Calculated properties

ScAlO3 (space group R32) by MACE-MPA-0 (machine-learned potential) → unit-cell volume (hexagonal axes) 309.8 Å³, number of atoms in the cell 30
NiAs-type niobium monosulfide (space group P6₃/mmc, No. 194) by BLYP → cell volume V (4 atoms) 67.15 Å³
Ta₂NbCo₉ (space group P3̄m1, No. 164) by SevenNet-0 (machine-learned potential) → cell volume 145.1 Å³, number of formula units Z 1, volume per atom 12.09 Å³
BaAmO3 (space group Imma) by r²SCAN → unit cell volume 333.8 Å³, number of formula units Z 4, volume per atom 16.69 Å³
Li₃NbTe₄ (space group P4̄3m, No. 215) by PET-MAD-S 1.6 (machine-learned potential) → unit cell volume 291.4 Å³, number of formula units Z 1
Li2RaP2 (space group I4/mmm) by r²SCAN → unit-cell volume (10 atoms) 209.3 Å³, volume per atom 20.93 Å³
CuGa5Se4 (space group I-4) by r2SCAN+rVV10 → unit cell volume 488.6 Å³, number of formula units Z 2
inverse perovskite Ti₃InN by PET-OMAD-S (machine-learned potential) → volume of the unit cell (Z = 1) 71.43 Å³
NaCaC₂N (space group Pm, No. 6) by r²SCAN → conventional cell volume 135.4 Å³, number of formula units Z 2, volume per atom 13.54 Å³
BiZn(OH)Te2·5H2O (space group Cm) by optB86b-vdW → volume of the unit cell 564.5 Å³, number of formula units Z 2
Cu2HgSnSeSTe2 (space group P1) by HSE → conventional cell volume 213.1 Å³, number of formula units Z 1
Sc₄AsTe₃Se (space group Cm, No. 8) by PET-OMAD-S (machine-learned potential) → unit cell volume 443.8 Å³, number of atoms in the cell 18
palladium(II) chloride (PdCl₂) (space group P3̄m1, No. 164) by GGA-PBE → volume of the unit cell 260.4 Å³, number of formula units Z 3
Ga3AlN3Sb (space group R3m) by r²SCAN → unit cell volume (hexagonal axes, Z = 3) 355.1 Å³, volume per atom 14.79 Å³
ScFeC₂ (space group Amm2, No. 38) by r²SCAN (remark: doubtful) → conventional cell volume (Z = 2) 85.12 Å³
PbCu2S2 (space group I4/mmm) by AM05 → unit cell volume (Z = 2) 172.0 Å³, volume per atom 17.20 Å³
titanium dioxide (TiO₂) (space group Fd3̄m, No. 227) by GGA-PBE → unit cell volume (24 atoms) 591.3 Å³
Mo₃NbC₂N₂ (space group R3̄m, No. 166) by r²SCAN → volume of the unit cell (hexagonal axes) 252.5 Å³, number of atoms in the cell 24
Sm₅YN₄ (space group R3̄m, No. 166) by r²SCAN → unit-cell volume (hexagonal axes) 600.3 Å³, number of atoms in the cell 30
ZnTa2N4 (space group Fd-3m) by r²SCAN → unit-cell volume (56 atoms) 664.7 Å³
Ho₁₀In₃Bi₃ (space group P6̄2m, No. 189) by r2SCAN+rVV10 → cell volume V (Z = 1) 447.7 Å³, volume per atom 27.98 Å³
MgAgInSn (space group F4̄3m, No. 216) by GGA-PBEsol → unit cell volume (Z = 4) 353.4 Å³, volume per atom 22.09 Å³
Pb₃Si₅ (space group Amm2, No. 38) by MACE-MPA-0 (machine-learned potential) → cell volume V (16 atoms) 441.5 Å³
Ba3Ca (space group Fm-3m) by rMS-RPBEl → unit-cell volume 988.0 Å³, number of atoms in the cell 16, volume per atom 61.75 Å³